Calculated properties

orthorhombic Y(NH₃)(BH₄)₃ (monoammine yttrium borohydride) (#36), n-type conduction by r2SCAN with spin–orbit coupling -> thermoelectric power (TEP) at 300 K with doping of 1e+18 per cubic centimetre -565 μV/K, thermoelectric power (TEP) at 300 K with doping of 1e+19 per cubic centimetre -368 μV/K, thermoelectric power (TEP) at 300 K with doping of 1e+20 per cubic centimetre -179 μV/K, thermoelectric power (TEP) at 300 K with doping of 1e+21 per cubic centimetre -34 μV/K
orthorhombic P₃Re (#62), p-type transport by HSE06 with spin–orbit coupling -> thermoelectric power (TEP) at 300 K with doping of 1e+18 per cubic centimetre 367 μV/K, thermoelectric power (TEP) at 300 K with doping of 1e+19 per cubic centimetre 188 μV/K, thermoelectric power (TEP) at 300 K with doping of 1e+20 per cubic centimetre 89 μV/K, thermoelectric power (TEP) at 300 K with doping of 1e+21 per cubic centimetre 37 μV/K
triclinic Ga₃N₃OZn (#1), n-type conduction by HSE06 with spin–orbit coupling -> thermoelectric power (TEP) at 300 K with doping of 1e+18 per cubic centimetre -295 μV/K, thermoelectric power (TEP) at 300 K with doping of 1e+19 per cubic centimetre -122 μV/K, thermoelectric power (TEP) at 300 K with doping of 1e+20 per cubic centimetre -32 μV/K
antiperovskite Li3OBr (Pm-3m), holes by HSE06 with spin–orbit coupling -> thermoelectric power (TEP) at 300 K with doping of 1e+18 per cubic centimetre 668 μV/K, thermoelectric power (TEP) at 300 K with doping of 1e+19 per cubic centimetre 470 μV/K, thermoelectric power (TEP) at 300 K with doping of 1e+20 per cubic centimetre 282 μV/K, thermoelectric power (TEP) at 300 K with doping of 1e+21 per cubic centimetre 129 μV/K